Ba5P2O2 in Fmmm, orthorhombic | r2SCAN+rVV10 shifted to the HSE06 gap | refractive index for 589 nm light polarised parallel to the a-axis 2.94 | refractive index nb at 589 nm 3.07 | refractive index n in the crystallographic c direction at λ = 589 nm 2.54
La3Tl2 in Immm, orthorhombic | HSE06 | V/N 33.5 Å³/atom
Na2SrV4O12 in P4/nbm, tetragonal | HSE06 | ion-clamped dielectric constant 3.14 | index of refraction 1.77 | refractive index anisotropy (Δn) 0.131 | reflectance in the transparent region below the gap 0.078 | electronic polarisability 27.6 Å³ per formula unit
Sc2GaN3 in P-3m1, trigonal, ε_biax = -0.5% in the (0001) plane | HSE06 | calculated Eg 1.87 eV
SrVO2(SeO3)F in Pbca, orthorhombic | r²SCAN | 3d orbital population per V atom (occupied states) 2.9 | occupied V 3d band center relative to the valence band maximum -2.98 eV | 4p orbital population per Se atom (occupied states) 2.1 | occupied Se 4p band center relative to the valence band maximum -4.39 eV | 2p orbital population per O atom (occupied states) 4.8 | occupied O 2p band center relative to the valence band maximum -2.18 eV
La2CuBiS5 in Ima2 | HSE06 | lowest q = 0 optical phonon frequency ν_opt (minus sign if imaginary) -51.74 cm⁻¹
LaRh2Ge2 in I4/mmm, tetragonal, silicon dissolved at low concentration | r²SCAN (remark: it replaces Ge; with a chemical potential of -1.11 eV for the replaced atom) | heat of solution with respect to the pure elemental solute -1.55 eV
CaAu2AgZn2 in P-3m1, trigonal, ε_biax = -1% in the (0001) plane | r²SCAN | V/N 19.0 Å³/atom
EuBe13 in Fm-3c, cubic | r²SCAN | 5d orbital population per Eu atom (occupied states) 1.9 | barycentre of the filled part of the Eu 5d band referenced to the Fermi energy -2.78 eV | 4f orbital population per Eu atom (occupied states) 6.7 | barycentre of the filled part of the Eu 4f band referenced to the Fermi energy -0.29 eV
HfSnS3 in Pnma, orthorhombic, sulfur self-interstitial, growth conditions giving the lowest defect formation energy | r2SCAN+rVV10 with HSE06 band edges (remark: further charges may be stable) | defect formation energy ΔHD,q (q = 0, EF = EV) 1.89 eV | defect formation energy ΔHD,q (q = -1, EF = EV) 3.47 eV | defect formation energy ΔHD,q (q = -2, EF = EV) 4.45 eV
TaPd3Au2 in Cmmm | r²SCAN | L* 79 | CIELAB a* 4 | color parameter b* -4 | CIELAB chroma C* 5
Na2HgMnCl6 in R3, rhombohedral, opposite spins on successive (0001) layers | r²SCAN | magnetic moment 0.00 Bohr magnetons per atom
Cs2K4Zn2O5 in C2/m, monoclinic | r²SCAN | theoretical density 3.85 g/cm3 | decomposition energy ΔEd (compound minus competing phases) -13 meV per atom | cohesive energy Ec 3.10 eV atom⁻¹
elpasolite Rb2NaAlF6 | r²SCAN | incompressibility 50 GPa
InSbO4 in Cmcm, orthorhombic | MACE-MPA-0 (machine-learned potential) | lowest q = 0 optical phonon frequency ν_opt (minus sign if imaginary) 85.80 cm⁻¹
C18H20MnN4O6S2 in P-1, triclinic | r2SCAN+rVV10 | E_VBM − E_VBM(opposite spin) 1.55 eV | spin splitting between the conduction band edges 0.04 eV